Calculated properties

monoclinic Na2CrSbTe4 in No. 10 | r2SCAN+rVV10 | unit cell volume (8 atoms): 228.8 Å³
CoAu2In3 in P3m1 | PBEsol | unit cell volume (6 atoms): 116.0 Å³ | volume per atom: 19.34 Å³